First-principles data

compound	space group	case	method	result
orthorhombic PbUO₂(SeO₃)₂	Pmc2₁	Cl-for-O substitution, site 4c at 0.35 0.35 0.61	r2SCAN with HSE06 band edges	number of unpaired electrons per defect of charge +1 0.00; number of unpaired electrons per defect of charge 0 1
monoclinic AgIr(SO₄)₂	C2/m	C-for-O substitution, site 8j at 0.02 0.26 0.29	r2SCAN with HSE06 band edges	number of unpaired electrons per defect of charge +1 1; number of unpaired electrons per defect of charge 0 0.00; number of unpaired electrons per defect of charge -1 1
trigonal Ba₅Pt₂O₉	P321	N-for-O substitution, site 3f at 0.15 0 0.5	r2SCAN with HSE06 band edges	number of unpaired electrons per defect of charge 0 1; number of unpaired electrons per defect of charge -1 0.00
KZn2(BO3)Cl2	R32	Cl vacancy	r2SCAN with HSE06 band edges	number of unpaired electrons per defect of charge +1 0.00; number of unpaired electrons per defect of charge 0 1; number of unpaired electrons per defect of charge -1 0.00